Calculated properties

At the SOGGA level, CoSn in No. 194 shows a conventional cell volume (4 atoms) of 65.09 Å³.
According to mBEEF, L12 TiPd<sub>3</sub> in No. 221 has a unit-cell volume of 58.23 Å³ and a number of formula units Z of 1.
According to r2SCAN meta-GGA, MgCdTe2 in P-4m2 has a unit-cell volume (4 atoms) of 137.9 Å³.
According to r2SCAN meta-GGA, Mg<sub>2</sub>NbN<sub>3</sub> in No. 36 has a cell volume (24 atoms) of 315.6 Å³ and a volume per atom of 13.15 Å³.
According to r2SCAN meta-GGA, K4BN2Cl in P321 has a cell volume of 595.7 Å³ and a number of atoms in the cell of 24.
According to r2SCAN meta-GGA, NdTe in Fm-3m has a conventional cell volume (Z = 4) of 257.6 Å³ and a volume per atom of 32.20 Å³.
According to r2SCAN+rVV10, NaZnP in No. 198 has a unit-cell volume of 245.8 Å³ and a number of formula units Z of 4.
At the DFT (PBEsol) level, PdInSn in No. 160 shows a conventional cell volume (hexagonal axes) of 187.8 Å³, a number of atoms in the cell of 9 and a volume per atom of 20.86 Å³.
At the DFT (PBEsol) level, Ti<sub>2</sub>CrMoAl<sub>12</sub> in No. 123 shows a cell volume (Z = 1) of 240.1 Å³ and a volume per atom of 15.00 Å³.
At the r2SCAN+rVV10 level, La<sub>2</sub>PSe in No. 166 shows a cell volume V (hexagonal axes) of 334.7 Å³, a number of formula units Z of 3 and a volume per atom of 27.89 Å³.
According to r2SCAN meta-GGA, ordered Cd<sub>0.5</sub>Mg<sub>0.5</sub>O in No. 166 has a unit cell volume (hexagonal axes, 12 atoms) of 134.1 Å³.
At the optB86b-vdW level, MnZnSi in No. 139 shows a volume of the unit cell of 161.6 Å³, a number of atoms in the cell of 12 and a volume per atom of 13.47 Å³.